Simulation summary

| crystal | symmetry | theory | result |
|---|---|---|---|
| BiInSe3 | R3m | vdW-DF3-opt2 | unit cell volume (hexagonal axes, Z = 3) 405.5 Å³; volume per atom 27.03 Å³ |
| tetragonal CaRhSiN | No. 129 | DFT (PBEsol) | unit cell volume (8 atoms) 123.6 Å³ |
| trigonal H2Zn2O3 | No. 164 | DFT (LDA) | unit cell volume 56.22 Å³; number of atoms in the cell 7 |
| tetragonal ordered BeTe0.75Se0.25 | No. 115 | DFT (r2SCAN) | unit cell volume (8 atoms) 169.8 Å³ |
| monoclinic YCuSe2 | No. 12 | DFT (LDA) | unit cell volume 344.4 Å³; number of atoms in the cell 16; volume per atom 21.53 Å³ |
| triclinic Cu2ZnSiTe3S | No. 1 | r2SCAN+rVV10 | unit cell volume (Z = 1) 190.6 Å³ |
| orthorhombic Sr3InAlSi2 | No. 44 | PET-MAD-S 1.6 (machine-learned potential) | unit cell volume 403.6 Å³; number of atoms in the cell 14 |
| orthorhombic YMo2B6 | No. 71 | DFT (r2SCAN) | unit cell volume (18 atoms) 186.1 Å³; volume per atom 10.34 Å³ |
| rhombohedral As2Te2Se | No. 166 | HSE06+D3 | unit cell volume (hexagonal axes, 15 atoms) 369.9 Å³ |
| trigonal AgTaTeO6 | No. 149 | hybrid DFT (HSE06) | unit cell volume 128.2 Å³; number of atoms in the cell 9 |
| monoclinic MgZn2O3 | No. 8 | DFT (LDA) | unit cell volume 273.7 Å³; number of atoms in the cell 24; volume per atom 11.41 Å³ |
| monoclinic BaAuI3 | No. 8 | DFT (r2SCAN) | unit cell volume (10 atoms) 457.9 Å³; volume per atom 45.79 Å³ |
| orthorhombic Pr2Pt | No. 62 | DFT (r2SCAN) | unit cell volume 336.7 Å³; number of atoms in the cell 12 |
| orthorhombic Rb7ZrP4 | No. 31 | r2SCAN+rVV10 | unit cell volume 826.3 Å³; number of atoms in the cell 24 |
| PbIn16Se7S16 | C2 | HSEsol | unit cell volume 4795 Å³; number of formula units Z 4 |
| SnSi2Ge3 | I-4m2 | DFT (PBEsol) | unit cell volume 282.9 Å³; number of atoms in the cell 12 |